First-principles data

Calculations on ScRh2Al (space group P4/mmm) with r2SCAN yield a V$_{zz}$ at the Sc nucleus of 0.62 ×10²¹ V/m², an EFG asymmetry parameter η at the Sc site of 0.00, a size of the Sc NMR quadrupolar coupling C$_{Q}$ of 3.31 MHz, a highest nuclear quadrupole resonance frequency of scandium of 0.709 MHz, a V$_{zz}$ at the Rh nucleus of -6.07 ×10²¹ V/m² and an EFG asymmetry parameter η at the Rh site of 0.46. Calculations on trigonal intermetallic TaV$_{8}$W$_{3}$ (space group P3m1) with r2SCAN yield a Ta-5d N(E$_{F}$) per eV per Ta atom of 0.26, a V-3d N(E$_{F}$) per eV per V atom of 0.54 and a W-5d N(E$_{F}$) per eV per W atom of 0.30. Calculations on the (010) surface of monoclinic BaAgBiTe$_{3}$ (barium silver bismuth telluride) (space group P2$_{1}$/m) (4.5 Å thick film) with r²SCAN+rVV10 yield a surface EA of 3.38 eV. Calculations on orthorhombic intermetallic Sr$_{2}$Ag$_{3}$ (space group Immm) with r2SCAN yield a Drude plasma energy ħΩ_p of 4.26 eV, a square root of the mean-square Fermi velocity of 6.78 ×10⁵ m/s, a ρ·λ of 19.5 ×10⁻¹⁶ Ω m², a smallest principal plasma frequency of 3.40 eV, a maximum plasma energy ħω_p of 4.90 eV and a ρλ along the most favorable axis of 14.7 ×10⁻¹⁶ Ω m². Calculations on monoclinic Cd$_{5}$(BO$_{3}$)$_{3}$Cl (space group Cm) with r2SCAN yield a C$_{44}$ of 22.9 GPa, a C$_{55}$ of 31.2 GPa, a C$_{66}$ of 42.1 GPa, a C$_{15}$ of 15.6 GPa, a C$_{25}$ of 9.0 GPa and a C$_{35}$ of 5.8 GPa. With r²SCAN+rVV10, we obtain for the NiGe(210)–Cu(111) interface a reversible work per unit area to separate the interface into two free surfaces of 2.53 J m-2, an effective work of adhesion min(W$_{sep}$, 2γ_metal) of 2.53 J m-2, a contact angle θ of 69 ° and a separation between the metal and substrate slabs of 1.63 Å. With r²SCAN+rVV10, we obtain for monoclinic C$_{16}$H$_{10}$N$_{4}$ (space group C2) a formation energy from the elements of 0.06 eV per atom. Calculations on Mg2LaSmCu4 (space group P-6m2) with HSE06 yield a total magnetic moment per atom of 0.77 μ_B/atom. Calculations on rhombohedral intermetallic Mg$_{3}$Zr$_{2}$Pt$_{2}$ (space group R$\bar{3}$m) with r2SCAN yield a modulus of rigidity of 36.6 GPa, a Young's modulus of 97.9 GPa, a negative ratio of transverse to axial strain of 0.34, a density of 7.75 g/cm^3, an incompressibility K of 99.3 GPa and a universal elastic anisotropy index of 0.54. With SCAN, we obtain for A15 V$_{3}$Ge (space group Pm$\bar{3}$n) a cell length a of 4.718 Å. Experimentally, it has a = 4.769 Å (beta-W type (A15), X-ray diffraction). With r2SCAN, we obtain for orthorhombic Y$_{4}$PdS$_{3}$ (yttrium palladium sulfide) (space group Cmmm) an yttrium 4d occupation number per atom of 2.1, a palladium 4d occupation number per atom of 9.3, a palladium 4d band centre (filled states only, Fermi level at zero) of -3.62 eV, a sulfur 3p occupation number per atom of 4.7 and a sulfur 3p band centre (filled states only, Fermi level at zero) of -5.20 eV. Calculations on antisite F on the O sublattice ($\mathrm{F_{O}}$) in orthorhombic BaCa$_{2}$(CO$_{3}$)$_{2}$F$_{2}$ (space group Cmcm) (Wyckoff site 16h, x = 0.2, y = 0.16, z = 0.13) with r²SCAN with HSE06 band edges yield a zero-phonon line energy E$_{ZPL}$ for capture of a hole by the defect with charge -1 of 3.41 eV and a classical barrier ΔE$_{b}$ for non-radiative hole capture in the -1 charge state of 0.09 eV. With r²SCAN+D3(BJ), we obtain for triclinic ZnAs$_{2}$F$_{12}$ (space group P$\bar{1}$) (at 1.5 gigapascals) a cell volume per atom of 11.3 A^3/atom. Calculations on tetragonal BeCdGe$_{2}$As$_{4}$ (space group I$\bar{4}$) with r2SCAN (remark: signs depend on the cell's orientation) yield a linear electro-optic coefficient r$_{41}$ of 2.99 pm/V, a linear electro-optic coefficient r$_{63}$ of 2.89 pm/V, a linear electro-optic coefficient r$_{51}$ of 0.78 pm/V and a linear electro-optic coefficient r$_{13}$ of 0.73 pm/V. With r2SCAN, we obtain for Sc2MgIr (space group P4/mmm) a Sc-3d N(E$_{F}$) per eV per Sc atom of 0.62 and an Ir-5d N(E$_{F}$) per eV per Ir atom of 0.71. Calculations on tetragonal Mg$_{2}$ZnAsN (space group P4/mmm) with r2SCAN yield an energy above hull (E$_{hull}$) of 89 meV atom⁻¹, an energy of cohesion of 3.10 eV per atom and a density of 4.65 g/cm^3.